DFT results

Q: What does r2SCAN give for N12 O1 P6 Zn4 (I-43m, no. 217) (at 300 K)?
A: The isotopically pure κ_ph is 30 W/(m K), the constant-volume heat capacity is 2.18 MJ/(m³ K), the heat-capacity-weighted relative anharmonic linewidth (% of phonon frequency) is 0.99 and the 3rd-order/2nd-order force ratio in percent for thermal displacements with classical statistics is 11.